Computed values

When CdSe (P63/mmc) is calculated with DFT (PBEsol), the cell volume is 91.04 Å³ and the number of atoms in the cell is 4.
When AgCr2Te4 (Fd-3m) is calculated with DFT (PBE), the cell volume (56 atoms) is 1521 Å³.
We ran PET-MAD-S 1.6 (machine-learned potential) on ordered Cd0.6Zn0.4Te0.2Se0.8 (Cm) and found that its cell volume (20 atoms) is 546.1 Å³.
We ran r2SCAN meta-GGA on As2CuY (P4/nmm) and found that its cell volume (Z = 2) is 149.8 Å³ and its volume per atom is 18.72 Å³.
We ran r2SCAN meta-GGA on MoW2 (Cmme) and found that its cell volume is 189.8 Å³ and its number of atoms in the cell is 12.
When CH4N2O (P21212) is calculated with vdW-DF3-opt2, the cell volume (16 atoms) is 131.8 Å³.
We ran DFT (PBEsol) on GaInSb2 (Cm) and found that its cell volume is 198.5 Å³, its number of formula units Z is 2 and its volume per atom is 24.81 Å³.
We ran r2SCAN meta-GGA on Al18Hf2ThW2 (Fd-3m) and found that its cell volume is 3100 Å³ and its number of formula units Z is 8.
We ran DFT (PBEsol) on TiGeAs (P4/nmm) and found that its cell volume (Z = 2) is 97.02 Å³.
When F2NaRb (R-3m) is calculated with SevenNet-0+D3(BJ) (machine-learned potential), the cell volume (hexagonal axes) is 204.2 Å³ and the number of formula units Z is 3.
When Se3Sr2 (I41md) is calculated with PET-OMat-S (machine-learned potential), the cell volume (Z = 4) is 578.0 Å³ and the volume per atom is 28.90 Å³.
When Cu4P2Sr (R-3m) is calculated with HSE06 hybrid DFT, the cell volume (hexagonal axes) is 335.3 Å³ and the number of atoms in the cell is 21.
We ran r2SCAN meta-GGA on O6RuSr3 (C2/m) and found that its cell volume (20 atoms) is 294.2 Å³.
We ran DFT-LDA on NiAl4 (R-3m) and found that its cell volume (hexagonal axes) is 212.3 Å³, its number of formula units Z is 3 and its volume per atom is 14.15 Å³.
When Br3FHRb5 (Cm) is calculated with optPBE-vdW, the cell volume (20 atoms) is 703.0 Å³.
When ordered W0.8Mo0.2 (C2/m) is calculated with EAM (force field), the cell volume is 158.7 Å³ and the number of atoms in the cell is 10.